[r2SCAN+rVV10] Rb3CaHg2Cl9 (space group P-3m1): E_hull = 43 meV/atom, atomization energy per atom = 3.02 eV atom⁻¹, mass per unit volume = 3.83 g/cm³, E_form (SOC) = -1.817 eV atom⁻¹
[r2SCAN+rVV10] C15H14O2S (space group P-1): E_hull = 173 meV/atom, atomization energy per atom = 5.04 eV atom⁻¹, mass per unit volume = 1.43 g/cm³